DFT results

r2SCAN+rVV10 run on Ca3MgS4 (P4/mmm) finished: total spin moment per formula unit = 0.00 μB
r2SCAN run on MgTiNiIr (F-43m) finished: net magnetic moment per f.u. = 0.5 Bohr magnetons
HSE12s run on NiCu5 (P-3m1) (remark: other calculations of this phase find no net moment) finished: net moment per formula unit = 1.08 μB
r2SCAN run on CuAuBe2 (Fm-3m) finished: net moment per formula unit = 0.00 μB
r2SCAN+rVV10 run on NaPrCl4 (P3) (remark: 4f moments left out) finished: net magnetic moment per f.u. = 0.00 Bohr magnetons
optB88-vdW run on MnFe2Pt2Pd5 (P4mm) (remark: another spin order may be lower) finished: magnetic moment per formula unit = 11.67 μB
r2SCAN run on K2ReI3Cl3 (Fmm2) (remark: another spin order may be lower) finished: net magnetic moment = 3.00 μB/formula unit
r2SCAN run on EuAg2Si2 (I4/mmm) (remark: other calculations of this phase find no net moment) finished: net moment per formula unit = 6.82 μB